Calculated properties

Formula	Space group	Functional	Result
LiSr₃SbO₆	No. 167	r2SCAN	vibrational entropy at 50 K 18 J/(mol K); vibrational entropy at 100 K 70 J/(mol K); vibrational entropy at 200 K 175 J/(mol K); vibrational entropy at 298 K 258 J/(mol K); vibrational entropy at 600 K 430 J/(mol K); vibrational entropy at 1000 K 565 J/(mol K)
sudovikovite (platinum diselenide) (PtSe2)	-	r2SCAN+rVV10	vibrational entropy at 50 K 9.9 J/(mol K); vibrational entropy at 100 K 32.7 J/(mol K); vibrational entropy at 200 K 72.9 J/(mol K); vibrational entropy at 298 K 100.2 J/(mol K); vibrational entropy at 600 K 150.9 J/(mol K); vibrational entropy at 1000 K 188.7 J/(mol K)
ilmenite-type ZnMnO₃	-	r2SCAN+U	vibrational entropy at 50 K 3.5 J/(mol K); vibrational entropy at 100 K 17.0 J/(mol K); vibrational entropy at 200 K 51.5 J/(mol K); vibrational entropy at 298 K 84.0 J/(mol K); vibrational entropy at 600 K 157.5 J/(mol K); vibrational entropy at 1000 K 218.0 J/(mol K)
NiPS3	C2/m	r2SCAN+rVV10	vibrational entropy at 50 K 0.18 k_B per atom; vibrational entropy at 100 K 0.77 k_B per atom; vibrational entropy at 200 K 1.98 k_B per atom; vibrational entropy at 298 K 2.93 k_B per atom; vibrational entropy at 600 K 4.85 k_B per atom; vibrational entropy at 1000 K 6.34 k_B per atom
K3Au3As2	R-3m	r2SCAN+rVV10	vibrational entropy at 50 K 79.2 J/(mol K); vibrational entropy at 100 K 173.6 J/(mol K); vibrational entropy at 200 K 296.0 J/(mol K); vibrational entropy at 298 K 372.8 J/(mol K); vibrational entropy at 600 K 509.6 J/(mol K); vibrational entropy at 1000 K 611.2 J/(mol K)
Ba3NiRu2O9	P63/mmc	r2SCAN+U	vibrational entropy at 50 K 28 J/(mol K); vibrational entropy at 100 K 100 J/(mol K); vibrational entropy at 200 K 240 J/(mol K); vibrational entropy at 298 K 352 J/(mol K); vibrational entropy at 600 K 585 J/(mol K); vibrational entropy at 1000 K 770 J/(mol K)
CaAgBi	No. 186	r2SCAN+rVV10	vibrational entropy at 50 K 24.9 J/(mol K); vibrational entropy at 100 K 59.7 J/(mol K); vibrational entropy at 200 K 105.9 J/(mol K); vibrational entropy at 298 K 134.7 J/(mol K); vibrational entropy at 600 K 186.3 J/(mol K); vibrational entropy at 1000 K 224.4 J/(mol K)
KSbSeS	P-1	r2SCAN+rVV10	vibrational entropy at 50 K 28.4 J/(mol K); vibrational entropy at 100 K 68.0 J/(mol K); vibrational entropy at 200 K 124.8 J/(mol K); vibrational entropy at 298 K 162.0 J/(mol K); vibrational entropy at 600 K 230.0 J/(mol K); vibrational entropy at 1000 K 280.4 J/(mol K)